Calculations on Heusler TiCo2Ga with PET-OMat-S (machine-learned potential) yield a polycrystalline shear modulus in the Voigt-Reuss-Hill approximation of 79.94 GPa, a Young's modulus E in the Hill approximation of 208.2 GPa, an elastic constant C11 of 241.3 GPa, an elastic constant C12 of 142.8 GPa, an elastic constant C44 of 110.6 GPa and a Poisson's ratio from the Hill-averaged bulk and shear moduli of 0.302.
Calculations on AgPtCu2 (space group P2/c) (2 + 2 superlattice) with EAM (force field) yield a polycrystalline shear modulus in the Voigt-Reuss-Hill approximation of 39.74 GPa, a Young's modulus E in the Hill approximation of 108.1 GPa, a Poisson's ratio from the Hill-averaged bulk and shear moduli of 0.360, a longitudinal wave velocity of the polycrystalline aggregate of 3.736 km/s, an aggregate shear-wave velocity V_S of 1.745 km/s and a θ_D from elastic constants of 244.6 K.
Calculations on Sc2TiPd (space group P4/mmm) (keeping the Sc2ZrPd lattice) with MACE-MPA-0 (machine-learned potential) yield a polycrystalline shear modulus in the Voigt-Reuss-Hill approximation of 20.89 GPa, a Young's modulus E in the Hill approximation of 55.86 GPa, an elastic constant C11 of 86.69 GPa, an elastic constant C12 of 32.12 GPa, an elastic constant C13 of 52.50 GPa and an elastic constant C33 of 67.45 GPa.
Calculations on Ti2Co6B (space group Fm-3m) with MACE-MPA-0 (machine-learned potential) yield a polycrystalline shear modulus in the Voigt-Reuss-Hill approximation of 79.34 GPa, a Young's modulus E in the Hill approximation of 207.7 GPa, an elastic constant C11 of 268.0 GPa, an elastic constant C12 of 137.4 GPa, an elastic constant C44 of 90.40 GPa and a Poisson's ratio from the Hill-averaged bulk and shear moduli of 0.309.